First-principles data

Within PBE+D3(BJ), S₈TaVW₂ (Pmm2) is found to have a unit-cell volume (Z = 1) of 210.6 Å³.
GdPt (Pnma) was studied in HSEsol, where its unit-cell volume equals 176.5 Å³, its number of atoms in the cell equals 8 and its volume per atom equals 22.06 Å³.
CuNa₂PtSn₂ (P2₁/m) was studied in DFT (r2SCAN), where its unit cell volume equals 254.9 Å³ and its number of atoms in the cell equals 12.
CsKPt₃Se₄ (Fmm2) was studied in hybrid DFT (HSE06), where its unit cell volume (Z = 4) equals 1084 Å³.
Within DFT (PBEsol), As₂HfMoO₂ (C2/m) is found to have a unit cell volume of 382.4 Å³ and a number of atoms in the cell of 24.
Within vdW-DF-cx, LiN3 (C2/m) is found to have a conventional cell volume (8 atoms) of 86.48 Å³.
ordered CaAl₃.₅Ga₀.₅ (C222) was studied in PET-MAD-S 1.6 (machine-learned potential), where its volume of the conventional unit cell (20 atoms) equals 419.8 Å³ and its volume per atom equals 20.99 Å³.
Ca3S2Se (P-3m1) was studied in WC, where its cell volume V (6 atoms) equals 140.3 Å³.
Ca₂Cu₂Sn (C2/c) was studied in DFT (PBEsol), where its unit-cell volume equals 425.6 Å³, its number of formula units Z equals 4 and its volume per atom equals 21.28 Å³.
CaSc₂Si₂ (P4mm) was studied in PET-OMAD-S (machine-learned potential), where its volume of the unit cell (Z = 1) equals 144.5 Å³.
BrCl₃HgNa₂ (Amm2) was studied in BEEF-vdW, where its unit cell volume equals 382.6 Å³ and its number of atoms in the cell equals 14.
CdPbTi₂ (Pmmm) was studied in DFT (PBEsol), where its unit cell volume equals 75.77 Å³, its number of atoms in the cell equals 4 and its volume per atom equals 18.94 Å³.